DFT results

glassy (HfO2)0.659(Y2O3)0.198(MgO)0.144 / r²SCAN with HSE06's shift (remark: a learned potential made the glass) / calculated optical band gap (Tauc) 5.490 eV / refractive index at 633 nm 2.022
glassy Sn11Ge32Te28Se29 / r²SCAN with HSE06's shift (remark: a learned potential made the glass; this method failed a lab check: Tauc gap, between like materials) / calculated optical band gap (Tauc) 0.674 eV
glassy (SiO2)0.901(Al2O3)0.055(Y2O3)0.044 / r²SCAN with HSE06's shift (remark: a learned potential made the glass) / calculated optical band gap (Tauc) 6.70 eV / refractive index at 633 nm 1.514
amorphous Al35Hf33Ti32 oxide / r²SCAN with HSE06's shift (remark: a learned potential made the glass) / calculated optical band gap (Tauc) 4.236 eV / refractive index at 633 nm 2.060
glassy (Ta2O5)0.667(SiO2)0.2(ZnO)0.133 / r²SCAN with HSE06's shift (remark: a learned potential made the glass) / calculated optical band gap (Tauc) 4.679 eV / refractive index at 633 nm 2.046
glassy Si0.59Al0.41O1.261N0.356 / r²SCAN with HSE06's shift (remark: a learned potential made the glass) / calculated optical band gap (Tauc) 5.685 eV / refractive index at 633 nm 1.663
glassy (TiO2)0.711(ZrO2)0.258(La2O3)0.031 / r²SCAN with HSE06's shift (remark: a learned potential made the glass) / calculated optical band gap (Tauc) 4.141 eV / refractive index at 633 nm 2.318
glassy (Al2O3)0.639(GeO2)0.279(SiO2)0.082 / r²SCAN with HSE06's shift (remark: a learned potential made the glass) / calculated optical band gap (Tauc) 4.852 eV / refractive index at 633 nm 1.698
amorphous As28Ge20Se28Te24 / r²SCAN with HSE06's shift (remark: a learned potential made the glass; this method failed a lab check: Tauc gap, between like materials) / calculated optical band gap (Tauc) 0.926 eV
amorphous La74Zr26 oxynitride with 15% N / r²SCAN with HSE06's shift (remark: a learned potential made the glass) / calculated optical band gap (Tauc) 3.57 eV / refractive index at 633 nm 2.200
amorphous Al58Mg21Ti21 oxide / r²SCAN with HSE06's shift (remark: a learned potential made the glass) / calculated optical band gap (Tauc) 4.55 eV / refractive index at 633 nm 1.823
amorphous Ge37As30S33 / r²SCAN with HSE06's shift (remark: a learned potential made the glass; this method failed a lab check: Tauc gap, between like materials) / calculated optical band gap (Tauc) 0.913 eV
amorphous Ge14Sb9Te71Se6 / r²SCAN with HSE06's shift (remark: a learned potential made the glass; this method failed a lab check: Tauc gap, between like materials) / calculated optical band gap (Tauc) 0.618 eV
glassy Sb50Te23S27 / r²SCAN with HSE06's shift (remark: a learned potential made the glass; this method failed a lab check: Tauc gap, between like materials) / calculated optical band gap (Tauc) 0.627 eV
glassy (Ta2O5)0.409(TiO2)0.54(Nb2O5)0.051 / r²SCAN with HSE06's shift (remark: a learned potential made the glass) / calculated optical band gap (Tauc) 4.286 eV / refractive index at 633 nm 2.210
glassy (GeO2)0.57(BaO)0.43 / r²SCAN with HSE06's shift (remark: a learned potential made the glass) / calculated optical band gap (Tauc) 4.534 eV / refractive index at 633 nm 1.761
glassy (SiO2)0.75(TiO2)0.25 / r²SCAN with HSE06's shift (remark: a learned potential made the glass) / calculated optical band gap (Tauc) 4.955 eV / refractive index at 633 nm 1.623
glassy Hf0.81Si0.19O1.172N0.552 / r²SCAN with HSE06's shift (remark: a learned potential made the glass) / calculated optical band gap (Tauc) 3.854 eV / refractive index at 633 nm 2.220
glassy Si0.93B0.07O1.357N0.405 / r²SCAN with HSE06's shift (remark: a learned potential made the glass) / calculated optical band gap (Tauc) 5.563 eV / refractive index at 633 nm 1.587
amorphous As25Se70S5 / r²SCAN with HSE06's shift (remark: a learned potential made the glass; this method failed a lab check: Tauc gap, between like materials) / calculated optical band gap (Tauc) 1.486 eV
glassy Ge13As35Se52 / r²SCAN with HSE06's shift (remark: a learned potential made the glass; this method failed a lab check: Tauc gap, between like materials) / calculated optical band gap (Tauc) 1.473 eV
glassy Si0.71Ca0.19B0.1O0.377N0.922 / r²SCAN with HSE06's shift (remark: a learned potential made the glass) / calculated optical band gap (Tauc) 4.612 eV / refractive index at 633 nm 1.889
glassy Ge19As15S66 / r²SCAN with HSE06's shift (remark: a learned potential made the glass; this method failed a lab check: Tauc gap, between like materials) / calculated optical band gap (Tauc) 2.56 eV
glassy (In2O3)0.182(ZnO)0.365(Al2O3)0.169(SnO2)0.284 / r²SCAN with HSE06's shift (remark: a learned potential made the glass) / calculated optical band gap (Tauc) 2.663 eV / refractive index at 633 nm 1.964
glassy (SiO2)0.667(Li2O)0.213(Al2O3)0.12 / r²SCAN with HSE06's shift (remark: a learned potential made the glass) / calculated optical band gap (Tauc) 6.778 eV / refractive index at 633 nm 1.542
glassy Ga10Si28Se62 / r²SCAN with HSE06's shift (remark: a learned potential made the glass; this method failed a lab check: Tauc gap, between like materials) / calculated optical band gap (Tauc) 2.298 eV
glassy (SiO2)0.675(Al2O3)0.185(P2O5)0.139 / r²SCAN with HSE06's shift (remark: a learned potential made the glass) / calculated optical band gap (Tauc) 7.137 eV / refractive index at 633 nm 1.479
glassy (Ta2O5)0.449(La2O3)0.246(PbO)0.305 / r²SCAN with HSE06's shift (remark: a learned potential made the glass) / calculated optical band gap (Tauc) 4.212 eV / refractive index at 633 nm 2.123
amorphous Al68Mg32 oxynitride with 18% N / r²SCAN with HSE06's shift (remark: a learned potential made the glass) / calculated optical band gap (Tauc) 4.406 eV / refractive index at 633 nm 1.748
glassy (SnO2)0.571(In2O3)0.143(ZnO)0.286 / r²SCAN with HSE06's shift (remark: a learned potential made the glass) / calculated optical band gap (Tauc) 2.153 eV / refractive index at 633 nm 2.093
glassy Ge18Si10Sb11Te61 / r²SCAN with HSE06's shift (remark: a learned potential made the glass; this method failed a lab check: Tauc gap, between like materials) / calculated optical band gap (Tauc) 0.781 eV
glassy (SnO2)0.844(In2O3)0.156 / r²SCAN with HSE06's shift (remark: a learned potential made the glass) / calculated optical band gap (Tauc) 2.061 eV / refractive index at 633 nm 2.123